First-principles data

r2SCAN meta-GGA predicts that SbO(PO4) (space group P4/n) has an ε_∞ (r2SCAN) of 3.40.
DFT (PBEsol) predicts that hexagonal Ni₆AgSb (space group P6̄m2) has a B_0 of 191 GPa.
r2SCAN meta-GGA gives half-Heusler YPdBi (space group F4̄3m) (temperature: 300 K) a cubic anharmonic force as a percentage of the harmonic force at classical thermal displacements of 17, a 4ph percentage of the scattering rate of heat-carrying modes of 6 and a percentage of lattice thermal conductivity from wave-like tunnelling of 1.
r2SCAN meta-GGA predicts that tetragonal CaNiIrGe₂ (space group I4̄m2) has a reflectance dip wavelength of 490 nm and a R_min at the reflectivity dip of 35 %.
r2SCAN meta-GGA gives tetragonal MgZrAu₂ (space group P4/mmm) a size of the Zr NMR quadrupolar coupling C_Q of 5.51 MHz and a highest nuclear quadrupole resonance frequency of zirconium of 1.65 MHz.
r2SCAN meta-GGA gives triclinic AgH₂As₃O₉ (space group P1̄) an elastic constant C11 of 122 GPa, an elastic constant C12 of 23.3 GPa, an elastic constant C13 of 30.0 GPa, an elastic constant C22 of 80.8 GPa, an elastic constant C23 of 19.6 GPa and an elastic constant C33 of 63.3 GPa.
Tersoff (force field) predicts that SiGe (space group P-6m2) (+1.2% shear strain between [0001] and [11-20]) has a strain-induced change in total energy of 0.479 meV atom⁻¹ and a shear stress τ of 0.601 GPa.
r2SCAN meta-GGA gives tetragonal HfNb₄Mn₅ (space group P4/mmm) an elastic constant C11 of 437 GPa, an elastic constant C12 of 110 GPa, an elastic constant C13 of 110 GPa, an elastic constant C33 of 431 GPa, an elastic constant C44 of 72.5 GPa and an elastic constant C66 of 74.7 GPa.
DFT (PBEsol) gives triclinic CsZn₄SbTe₃O₁₆ (space group P1̄) a G of 35 GPa and an E of 93 GPa.
r2SCAN meta-GGA predicts that a (011)-oriented orthorhombic SrCaPd₂Zn surface (space group Imm2) (terminated by Sr over Pd) has a WF of 2.63 eV.
r2SCAN meta-GGA gives monoclinic Ni₂Pd₅Au₅ (space group C2/m) a minimum Ni–Au interatomic distance of 2.65 angstrom, a minimum Ni–Pd interatomic distance of 2.66 angstrom, a minimum Pd–Au interatomic distance of 2.73 angstrom and a shortest Pd–Pd bond length of 2.73 angstrom.
DFT (PBEsol) predicts that Naᵢ⁰ in tetragonal Cs₂NaFeBr₆ (space group I4/mmm) (30-atom simulation cell) (remark: not the ground state) has a M_tot per cell of 14 μ_B and a largest on-site spin moment of 3.758 μ_B.
r2SCAN meta-GGA predicts that rhombohedral KLi₂Sb (space group R3m) (remark: doubtful) has a hole eff. mass (directional harmonic avg.) of 0.436 m₀.
r2SCAN+rVV10 and r2SCAN predicts that anti-Ruddlesden-Popper Ba₄Sb₂O has an average electronic dielectric constant of 8.00.
r2SCAN+rVV10 predicts that trigonal CaSn₂Se₃ (space group P3̄m1) has a B/G ratio of 1.73, a longitudinal speed of sound of 4.28 km s⁻¹, a shear wave velocity of 2.45 km s⁻¹, an average speed of sound of 2.72 km s⁻¹, a Debye temperature θ_D of 270 K and a minimum lattice thermal conductivity of 0.57 W/(m K).
HSE06 hybrid DFT gives CoPtPd2 (space group I-4m2) a computed band gap of 0.00 eV.